Simulation summary

FeNiGe4 (space group I4/mcm) by r²SCAN → Ge-site Vzz 5.00 ×10²¹ V/m², Ge quadrupolar asymmetry parameter ηQ 0.79, absolute value of the nuclear quadrupole coupling constant of germanium 23.7 MHz, highest NQR transition frequency for Ge 3.74 MHz
InCoSr₃O₆ (space group R3̄c) by r2SCAN+U shifted to the HSE06 gap → lowest photon energy with direct absorption coefficient α_dir ≥ 1 μm⁻¹ 4.62 eV, calculated absorption onset relative to the band gap 0.27 eV, lowest photon energy with direct absorption coefficient α_dir ≥ 10 μm⁻¹ 4.90 eV, direct optical absorption coefficient α at λ = 589 nm 0.00 per μm, ideal PCE at 0.5 μm absorber thickness (direct transitions only) 0.0 %
crystalline MoTiC₂/HfSiO₄ stack by r2SCAN with HSE06 band edges (remark: a learned potential made the glass; doubtful) → p-SBH 4.205 eV
RhLa₂Si₃ (space group P6/mmm) by r²SCAN → ΔHf -1.0 eV atom⁻¹
Ba2AuScO6 (space group R-3m) by r²SCAN → average atomic basin volume of barium from Bader analysis 22.8 Å³, average atomic basin volume of gold from Bader analysis 11.5 Å³, average atomic basin volume of scandium from Bader analysis 8.1 Å³, average atomic basin volume of oxygen from Bader analysis 13.2 Å³
Ga₃In₃CuGe₂ (space group P6̄2m) by r²SCAN → R at λ = 450 nm 83 %, R at λ = 550 nm 83 %, R at λ = 633 nm 82 %, R at λ = 650 nm 82 %
Zn₃NiY₃Ge₂ (space group P6̄2m) by r²SCAN → unscreened Drude plasma energy 2.75 eV, position of the lowest plasmon resonance 14.62 eV, absorptance averaged over the solar spectrum in the opaque limit 49 %, VLT (10 nm film) 21 %, bandwidth of hyperbolic dispersion 0.00 eV, mean ε2 over 800–2500 nm (interband only, no Drude term) 24
lepidocrocite (FeO₂H) (space group Cmc2₁) by r2SCAN+U+rVV10 → TCW -456 K; vs observed: FeO2H (β, I4/m): Curie-Weiss temperature = -640 K
Li2GaVO4 (space group I-4) by GGA-PBEsol (remark: doubtful: two programs disagree under PBEsol) → max. atomic spin moment ms 1.479 μ_B
Cs₂TeO₄ (space group I4/mmm) by LDA → calculated electronic band gap 1.0 eV
YRu4Ge6 (space group I-42m) by r²SCAN → nearest-neighbour Ru–Ge distance 2.38 Å, nearest-neighbour Y–Ru distance 3.08 Å
amorphous MgAl2O4, Ge on Al's site, mean over sites, Fermi level at the valence band's top, against Ge and fcc Al by r²SCAN (remark: the same calculation in HSE06 failed its lab check; a learned potential made the glass) → formation energy of the +1 charge state 2.38 eV, formation energy of the 0 charge state 5.47 eV, formation energy of the -1 charge state 7.75 eV
CaMn2P2 (space group I4/mmm), spins alternating (110) planes by r²SCAN (remark: doubtful: it includes the strain energy of another functional's geometry) → ΔE vs. FM start -83.79 meV per Mn atom
ordered BCl₀.₅Br₂.₅ (space group Pm), under 2 GPa pressure by MGGAC → calculated Eg (direct) 4.882 eV
GaAuZr₂ (space group P4/mmm) by r²SCAN → average Zr Bader charge 1.21 e, average Au Bader charge -1.67 e, average Ga Bader charge -0.75 e
Ti₃Nd₃O₈Se₂ (space group P2₁/m) by HSE (remark: 4f moments left out) → highest Ti on-site moment magnitude within atom-centered spheres 0.64 μ_B
Sr4PdAg (space group C2/c) by r²SCAN → ħω_p 2.56 eV, rms electron group velocity at EF 4.08 ×10⁵ m/s, ρ0 × λ 32.5 ×10⁻¹⁶ Ω m², minimum unscreened plasma frequency 2.16 eV, max. plasma freq. 3.07 eV, resistivity–mean free path product along the best axis 23.9 ×10⁻¹⁶ Ω m²
Mg16NiC24 (space group C2), no spin by r²SCAN → volume per atom 11 Å^3/atom
Nb₃UCs₂O₁₂ (space group R3̄m) by r²SCAN → volume per atom 17 Å^3/atom
Al₂Co₃Ti (space group Cmmm) by r²SCAN → stiffness coefficient c11 347 GPa, stiffness coefficient c12 69.0 GPa, stiffness coefficient c13 97.3 GPa, stiffness coefficient c22 347 GPa, stiffness coefficient c23 94.8 GPa, stiffness coefficient c33 341 GPa
Ca3(BH4)3(BO3) (space group Cmc21) by r²SCAN → stiffness coefficient c44 20.8 GPa, stiffness coefficient c55 23.1 GPa, stiffness coefficient c66 25.3 GPa
RuY₂La (space group Pnma) by r²SCAN → Ru-site Vzz 11.8 ×10²¹ V/m², Ru quadrupolar asymmetry parameter ηQ 0.05, absolute value of the nuclear quadrupole coupling constant of ruthenium 131 MHz, highest NQR transition frequency for Ru 39.4 MHz
KAsO₃ (space group P1̄) by r²SCAN → stiffness coefficient c44 5.4 GPa, stiffness coefficient c55 7.2 GPa, stiffness coefficient c66 13.1 GPa, stiffness coefficient c14 -1.7 GPa, stiffness coefficient c15 -1.2 GPa, stiffness coefficient c16 -4.7 GPa
CoTa₄As (space group P4/mcc) by r²SCAN → ħω_p 2.02 eV, rms electron group velocity at EF 2.63 ×10⁵ m/s, ρ0 × λ 34.4 ×10⁻¹⁶ Ω m², minimum unscreened plasma frequency 1.85 eV, max. plasma freq. 2.31 eV, resistivity–mean free path product along the best axis 28.8 ×10⁻¹⁶ Ω m²